DFT results

We ran r2SCAN+D3(BJ) on HfSnS4 (space group P3m1) and found that its volume of the conventional unit cell (Z = 1) is 136.3 Å³.
We ran DFT (r2SCAN) on cubic CuZnGa (space group No. 216) and found that its unit cell volume (12 atoms) is 186.0 Å³.
When tetragonal LaFeSi (space group No. 129) is calculated with DFT (PBEsol), the unit cell volume (Z = 2) is 115.0 Å³ and the volume per atom is 19.16 Å³.
When cubic VB (space group No. 225) is calculated with DFT (PBEsol), the unit cell volume (Z = 4) is 76.86 Å³.
When triclinic ordered Al0.5In1.5Se5 (space group No. 1) is calculated with r2SCAN+D3(BJ), the conventional cell volume is 381.1 Å³, the number of atoms in the cell is 14 and the volume per atom is 27.22 Å³.
When orthorhombic Li2SiOS2 (space group No. 36) is calculated with HSE06+D3, the unit-cell volume (24 atoms) is 371.5 Å³.
We ran DFT (r2SCAN) on tetragonal VFeAu (space group No. 107) and found that its volume of the unit cell is 87.54 Å³ and its number of formula units Z is 2.
We ran DFT (PBE) on tetragonal CeCoSi (space group No. 129) and found that its unit cell volume is 109.7 Å³ and its number of atoms in the cell is 6.
We ran DFT (r2SCAN) on cubic Cu3Zn3Te2O12 (space group No. 199) and found that its unit-cell volume is 882.4 Å³ and its number of atoms in the cell is 80.
We ran r2SCAN0 on rock-salt TiN (space group Fm-3m) and found that its unit-cell volume (8 atoms) is 74.32 Å³.
When tetragonal Ru2CoAl3 (space group No. 123) is calculated with SevenNet-l3i5 (machine-learned potential), the conventional cell volume is 77.29 Å³, the number of formula units Z is 1 and the volume per atom is 12.88 Å³.
We ran r2SCAN+rVV10 on monoclinic AlH2SI3 (space group No. 4) and found that its unit cell volume (14 atoms) is 415.7 Å³ and its volume per atom is 29.69 Å³.
We ran DFT (r2SCAN) on tetragonal Cd2SO (space group No. 123) and found that its unit cell volume (Z = 1) is 67.61 Å³.
When monoclinic SnH7N3O3 (space group No. 14) is calculated with r2SCAN+D3(BJ), the volume of the conventional unit cell is 605.3 Å³ and the number of formula units Z is 4.
We ran SevenNet-l3i5 (machine-learned potential) on rhombohedral Li2SbNbS6 (space group No. 146) and found that its unit-cell volume (hexagonal axes) is 604.5 Å³ and its number of atoms in the cell is 30.
When ScB4 (space group P4/mbm) is calculated with DFT (r2SCAN), the unit cell volume (Z = 4) is 187.6 Å³ and the volume per atom is 9.380 Å³.